tetragonal ZnPtMg6 in No. 139 | DFT-r2SCAN | ΔEf -0.28 eV per atom